DFT results

| crystal | space group | method | remark | magnitude of the spin polarization at the Fermi level [%] |
|---|---|---|---|---|
| Os₇Si₆U₄ | I4/mmm | DFT (r2SCAN) | the magnetic order is undecided | 10 |